With r2SCAN, we obtain for titanium gold nitride (Ti2AuN) (R-3m) a calculated band gap of 0.00 eV.

Calculations on thallium manganese zirconium sulfide (Tl2MnZr2S6) (C2/m) with HSE06 yield a calculated band gap of 1.73 eV.